DFT results

Within r2SCAN, Sb$_{2}$S$_{3}$ (Fdd2, no. 43) (remark: doubtful: it relaxed to a cell whose proportions differ from the given one's by over 8%) is found to have a conventional cell volume of 1129 Å³ and a number of atoms in the cell of 40.
Within HISS, UCo$_{4}$Al (F$\bar{4}$3m, no. 216) is found to have a unit cell volume (24 atoms) of 298.8 Å³.
Cu$_{4}$ZnHgSn$_{2}$Se$_{6}$Te$_{2}$ (Cm, no. 8) was studied in PBEsol, where its cell volume equals 791.8 Å³, its number of formula units Z equals 2 and its volume per atom equals 24.75 Å³.
Ti2ZrMoC4 (C2/m) was studied in PET-OMat-S (machine-learned potential), where its cell volume (16 atoms) equals 173.8 Å³.
Within HSE06, BaGeSb (P-6m2) is found to have a unit cell volume (Z = 1) of 99.65 Å³.
InSbS4 (C2/m) was studied in r2SCAN, where its unit cell volume equals 290.8 Å³ and its number of formula units Z equals 2.
Na2SbNbO6 (R-3) was studied in PBEsol, where its unit cell volume (hexagonal axes, Z = 3) equals 351.8 Å³.
Within PBEsol, Li4Si2PN3 (Amm2) is found to have a unit-cell volume of 324.0 Å³ and a number of atoms in the cell of 20.
Within PBEsol, Zr$_{2}$Ga (I4/mcm, no. 140) is found to have a unit-cell volume of 236.5 Å³, a number of formula units Z of 4 and a volume per atom of 19.71 Å³.
Within PBE, cubic Laves phase LaNi$_{2}$ is found to have a unit cell volume (Z = 8) of 401.9 Å³ and a volume per atom of 16.75 Å³.
Within r2SCAN+SOC, Ta$_{2}$Zr$_{2}$CN (P3m1, no. 156) is found to have a cell volume (Z = 1) of 89.86 Å³.
Zr2CN (R-3m) was studied in r2SCAN, where its cell volume V (hexagonal axes) equals 151.0 Å³ and its number of formula units Z equals 3.
Within r2SCAN, Sc3Sn (P63/mmc) is found to have a cell volume of 182.3 Å³ and a number of atoms in the cell of 8.
Within PBEsol, β-Mg$_{3}$As$_{2}$ (P$\bar{3}$m1, no. 164) is found to have a unit cell volume (5 atoms) of 105.1 Å³.
SrPO$_{3}$ (I4/mmm, no. 139) was studied in PBEsol, where its unit cell volume equals 215.9 Å³ and its number of formula units Z equals 4.
LiLaSnAs (P4/nmm, no. 129) was studied in r2SCAN, where its unit cell volume equals 194.9 Å³, its number of formula units Z equals 2 and its volume per atom equals 24.36 Å³.